Calculated properties

crystal  space group  functional  result
GdGaO3  R-3c  r²SCAN  unit cell volume (hexagonal axes, Z = 6) 334.5 Å³
Pt3STe4Se  R3, rhombohedral  rVV10  unit cell volume (hexagonal axes) 661.1 Å³; number of atoms in the cell 27; volume per atom 24.48 Å³